Nb2V3P2 (C2/m) by r2SCAN meta-GGA => G 95.9 GPa, Young modulus 250 GPa, Poisson ratio (ν) 0.31, calculated density 6.74 g/cm3, bulk modulus under hydrostatic loading 214 GPa, A^U 0.70
NaCuPO4 (P21/c, No. 14) by r2SCAN meta-GGA => G 47.9 GPa, Young modulus 121 GPa, Poisson ratio (ν) 0.27, calculated density 3.93 g/cm3, bulk modulus under hydrostatic loading 82.6 GPa, A^U 0.47
C8H6Br2Cu2N4 (P21/c, No. 14) by r2SCAN+rVV10 => G 6.6 GPa, Young modulus 17.9 GPa, Poisson ratio (ν) 0.35, calculated density 2.74 g/cm3, bulk modulus under hydrostatic loading 19.8 GPa, A^U 9.9
Cu2Si (P-62m) by r2SCAN meta-GGA => G 42.6 GPa, Young modulus 117 GPa, Poisson ratio (ν) 0.37, calculated density 7.13 g/cm3, bulk modulus under hydrostatic loading 150 GPa, A^U 1.7
CoIn2AlO6 (Amm2, No. 38) by r2SCAN meta-GGA => G 83 GPa, Young modulus 218 GPa
Mg3NiO4 (Pm-3m, No. 221) by r2SCAN meta-GGA => G 130 GPa, Young modulus 314 GPa
SrHg2F8 (I-4, No. 82) by r2SCAN meta-GGA => G 9 GPa, Young modulus 25 GPa
Ta2Pd3Se8 (Pbam, No. 55) by r2SCAN+rVV10 => G 20 GPa, Young modulus 51 GPa
CaCd2P2 (P-3m1, No. 164) by r2SCAN+rVV10 => G 39 GPa, Young modulus 98 GPa
CuHg2GaTe4 (I-42m, No. 121) by r2SCAN+rVV10 => G 18 GPa, Young modulus 49 GPa
Ni3PtGe4 (Pm, No. 6) by r2SCAN meta-GGA => G 69 GPa, Young modulus 179 GPa
Ti2NiAs (P21/m, No. 11) by r2SCAN meta-GGA => G 81.2 GPa, Young modulus 208 GPa, Poisson ratio (ν) 0.28, calculated density 6.42 g/cm3, bulk modulus under hydrostatic loading 157 GPa, A^U 0.64
BiSbTe3 (C2/m) by r2SCAN+rVV10 => G 17 GPa, Young modulus 41 GPa
BeV2Si21O48 (C2) by r2SCAN+rVV10 => G 40 GPa, Young modulus 89 GPa
Be4Te3Se (P-4m2, No. 115) by r2SCAN meta-GGA => G 45.3 GPa, Young modulus 110 GPa, Poisson ratio (ν) 0.21, calculated density 4.87 g/cm3, bulk modulus under hydrostatic loading 63.4 GPa, A^U 0.31
C4S2F12 (P21/c, No. 14) by r2SCAN+rVV10 => G 9 GPa, Young modulus 22 GPa
Hf3TiRu4 (Im-3m, No. 229) by r2SCAN meta-GGA => G 110 GPa, Young modulus 282 GPa
SrVHO2 (P4/mmm, No. 123) by r2SCAN meta-GGA => G 98.7 GPa, Young modulus 240 GPa, Poisson ratio (ν) 0.21, calculated density 5.04 g/cm3, bulk modulus under hydrostatic loading 135 GPa, A^U 0.34
NdRuGe (P4/nmm, No. 129) by r2SCAN meta-GGA => G 44.5 GPa, Young modulus 114 GPa, Poisson ratio (ν) 0.28, calculated density 8.31 g/cm3, bulk modulus under hydrostatic loading 85.6 GPa, A^U 1.2
PdTl (P63/mmc, No. 194) by r2SCAN meta-GGA => G 21 GPa, Young modulus 59 GPa
Nb5S2 (I4/mmm, No. 139) by r2SCAN+rVV10 => G 37 GPa, Young modulus 99 GPa
NiP (Cmc21, No. 36) by r2SCAN meta-GGA => G 79 GPa, Young modulus 206 GPa
Mn3Ru (Cmcm) by r2SCAN meta-GGA => G 59.6 GPa, Young modulus 154 GPa, Poisson ratio (ν) 0.30, calculated density 7.96 g/cm3, bulk modulus under hydrostatic loading 126 GPa, A^U 1.5
(NH4)2HPO4 (P21/c, No. 14) by r2SCAN+rVV10 => G 12.2 GPa, Young modulus 30.8 GPa, Poisson ratio (ν) 0.26, calculated density 1.70 g/cm3, bulk modulus under hydrostatic loading 19.3 GPa, A^U 1.0; vs observed: density = 1.619 g/cm³ (listed as specific gravity)